Simulation summary

CaBi2Cu2O4Se2 (I4/mmm, tetragonal)
functional: r2SCAN+rVV10
R at λ = 450 nm: 17 %
R at λ = 550 nm: 16 %
R at λ = 633 nm: 11 %
R at λ = 650 nm: 10 %

GdS2 (P21/c, monoclinic)
functional: r2SCAN meta-GGA
remark: without LO-TO splitting
highest phonon wavenumber at q = 0 (without LO–TO splitting): 402 cm⁻¹

La2NTeF (I-4m2, tetragonal)
functional: r2SCAN meta-GGA
rms vibrational amplitude of lanthanum in the c direction at 298 K: 0.084 angstrom
u_rms,⊥c(La, 298 K): 0.087 angstrom
rms vibrational amplitude of nitrogen in the c direction at 298 K: 0.096 angstrom
u_rms,⊥c(N, 298 K): 0.084 angstrom
rms vibrational amplitude of tellurium in the c direction at 298 K: 0.104 angstrom
u_rms,⊥c(Te, 298 K): 0.102 angstrom

ScPt2Ga (P63/mmc, hexagonal)
functional: PET-MAD-S 1.6 (machine-learned potential)
volume per atom: 17.0 Å³ per atom